Calculated properties

| Compound | Space group | System | Functional | Remark | Result | experiment |
|---|---|---|---|---|---|---|
| tetragonal TbNi2Sb2 | No. 129 | - | r²SCAN | - | plasma frequency 3.84 eV; rms Fermi velocity 5.38 ×10⁵ m/s; resistivity times mean free path 19.2 ×10⁻¹⁶ Ω m²; lowest plasma frequency 3.36 eV; highest plasma frequency 4.05 eV; resistivity times mean free path along best axis 16.6 ×10⁻¹⁶ Ω m² | - |
| monoclinic Cu2CdGeSe2Te2 | No. 5 | - | r²SCAN | - | lattice constant a 12.90 Å; lattice constant b 5.986 Å; lattice constant c 5.974 Å | - |
| itsiite (Ba2CaSi4B2O14) | - | - | r²SCAN | - | mean electron effective mass 0.56 m_e | - |
| Y3Cd–a-ZrO2 interface | - | - | r2SCAN with HSE06 band edges | a learned potential made the glass; doubtful | hole barrier 4.288 eV | - |
| Y3Si6N11 | P4bm | - | r²SCAN | signs depend on the cell's orientation | second-harmonic coefficient (d31) 3.57 pm/V; second-harmonic coefficient (d33) -1.76 pm/V | - |
| orthorhombic dicalcium germanate (Ca2GeO4) | No. 70 | p-type conduction | HSE06 with spin–orbit coupling | - | Seebeck coefficient at 300 K (doping 1e+18 per cm³) 649 μV/K; Seebeck coefficient at 300 K (doping 1e+19 per cm³) 452 μV/K; Seebeck coefficient at 300 K (doping 1e+20 per cm³) 262 μV/K; Seebeck coefficient at 300 K (doping 1e+21 per cm³) 120 μV/K | - |
| orthorhombic CaHg | No. 63 | - | HSE06 | - | density of states within about 0.2 eV of the Fermi level 0.590 states/eV per atom; mean Fermi velocity 5.588 10⁵ m/s | - |
| rhombohedral magnesium metastannate (MgSnO3) | No. 155 | - | PET-OMat-S (machine-learned potential) | - | lowest optical phonon at the zone centre (negative if imaginary) 187.3 cm⁻¹; mean lattice thermal conductivity at 300 K 9.796 W/(m K); lattice thermal conductivity across the c axis at 300 K 9.506 W/(m K); lattice thermal conductivity along the c axis at 300 K 10.38 W/(m K); mean lattice thermal conductivity at 300 K with a single isotope of each element 10.00 W/(m K) | MgSnO3 (phase not stated): thermal conductivity = 0.0808 W/(cm K) (321.7 K, bulk density 5.18 g/cm3, water absorption 0.26%), thermal conductivity = 7.61 W/(m K) (317.3 K, bulk density 5.18 g/cm3, water absorption 0.26%) |